DFT results

| Formula | System | Theory | Total magnetic moment in charge state 0 [μB] | Total magnetic moment in charge state -2 [μB] |
|---|---|---|---|---|
| ferroelectric orthorhombic HfO$_2$ | pair made of a native O interstitial and Zr replacing Hf | DFT-HSE06 | 0 | 0 |